r²SCAN run on SmCo₄B in P6/mmm finished: unscreened Drude plasma frequency ħω_p = 3.14 eV, unscreened plasma energy (minimum over polarisation directions) = 2.69 eV, lowest volume plasmon energy E_p = 15.27 eV, plasmonic FOM (−Re ε/Im ε) at 633 nm = 0.20, percentage of solar radiation absorbed by an opaque slab = 39 %, visible light transmittance of a 10 nm film = 21 %
r²SCAN run on TiCo₄Pt in F4̄3m finished: unscreened Drude plasma frequency ħω_p = 3.49 eV, lowest volume plasmon energy E_p = 9.00 eV, plasmonic FOM (−Re ε/Im ε) at 633 nm = 0.26, percentage of solar radiation absorbed by an opaque slab = 36 %, visible light transmittance of a 10 nm film = 20 %, ⟨ε_2^inter⟩ (800–2500 nm) = 59
r²SCAN+rVV10 run on InGa₂Te₄ in I4̄2m finished: unscreened Drude plasma frequency ħω_p = 3.01 eV, unscreened plasma energy (minimum over polarisation directions) = 1.69 eV, lowest volume plasmon energy E_p = 14.84 eV, percentage of solar radiation absorbed by an opaque slab = 68 %, visible light transmittance of a 10 nm film = 53 %, hyperbolic bandwidth = 0.03 eV
r²SCAN run on Cu₄Au₂Al in I4/mmm finished: unscreened Drude plasma frequency ħω_p = 6.34 eV, unscreened plasma energy (minimum over polarisation directions) = 5.95 eV, plasmonic FOM (−Re ε/Im ε) at 633 nm = 1.1, percentage of solar radiation absorbed by an opaque slab = 27 %, visible light transmittance of a 10 nm film = 38 %, hyperbolic bandwidth = 0.00 eV
r²SCAN run on CePt₄In in F4̄3m finished: unscreened Drude plasma frequency ħω_p = 2.73 eV, lowest volume plasmon energy E_p = 12.40 eV, percentage of solar radiation absorbed by an opaque slab = 42 %, visible light transmittance of a 10 nm film = 17 %, ⟨ε_2^inter⟩ (800–2500 nm) = 48
r²SCAN run on MgIn₂ in Immm finished: unscreened Drude plasma frequency ħω_p = 9.23 eV, unscreened plasma energy (minimum over polarisation directions) = 8.60 eV, lowest volume plasmon energy E_p = 11.31 eV, plasmonic FOM (−Re ε/Im ε) at 633 nm = 1.9, percentage of solar radiation absorbed by an opaque slab = 13 %, visible light transmittance of a 10 nm film = 13 %
r²SCAN run on TaVPt₂ in P4/mmm finished: unscreened Drude plasma frequency ħω_p = 4.60 eV, unscreened plasma energy (minimum over polarisation directions) = 4.23 eV, lowest volume plasmon energy E_p = 14.26 eV, plasmonic FOM (−Re ε/Im ε) at 633 nm = 0.05, percentage of solar radiation absorbed by an opaque slab = 39 %, visible light transmittance of a 10 nm film = 17 %
r²SCAN run on YScGa2 in Amm2 finished: unscreened Drude plasma frequency ħω_p = 3.14 eV, unscreened plasma energy (minimum over polarisation directions) = 2.61 eV, lowest volume plasmon energy E_p = 13.74 eV, plasmonic FOM (−Re ε/Im ε) at 633 nm = 0.01, percentage of solar radiation absorbed by an opaque slab = 50 %, visible light transmittance of a 10 nm film = 35 %